Computed values

We ran r²SCAN+U on SrLaMnSnO6 (P1) and found that its Mn spin moment magnitude (with SOC) is 3.34 μ_B and its net μ_spin (SOC) is 4.00 μB per formula unit.
We ran r²SCAN+rVV10 on Ge3Te2S (P-3m1, trigonal) and found that its magnetic moment per atom is 0.0 μB per atom.
When LaYAlSi (lanthanum yttrium aluminum silicide) (Amm2, orthorhombic) is calculated with r²SCAN, the Re ε_r at 633 nm wavelength is 5.7 and the dielectric loss factor ε″ at 633 nm wavelength is 16.
We ran HSE06+SOC on Cu2InGaS4 (copper indium gallium sulfide) (I-4, tetragonal) and found that its σ_a/τ (undoped, 900 K) is 0.00024 ×10¹⁸ per Ω m s and its intrinsic σ/τ along c at 900 K is 0.00023 ×10¹⁸ per Ω m s.